Computed values

NbMnP (Pnma, orthorhombic) was studied in DFT-r2SCAN, where its average on-site force constant of Nb equals 187 N/m, its average on-site force constant of Mn equals 191 N/m and its average on-site force constant of P equals 222 N/m.

Ni6GeSi (P4/mmm) was studied in DFT-r2SCAN, where its average Bader charge of Ni equals -0.10 e, its average Bader charge of Ge equals 0.15 e and its average Bader charge of Si equals 0.42 e.

TiTaFeCo (F-43m, cubic) (under biaxial strain of -2% in the (001) plane) was studied in MACE-MPA-0 (machine-learned potential), where its atomic volume equals 13.6 Å3/atom.

In2Sn2Te5 (C2/m) was studied in r2SCAN+rVV10, where its Te 5s electron count per atom (filled states) equals 1.7, its VBM-referenced center of mass of the occupied Te 5s partial DOS equals -11.45 eV, its Te 5p electron count per atom (filled states) equals 4.3 and its VBM-referenced center of mass of the occupied Te 5p partial DOS equals -2.88 eV.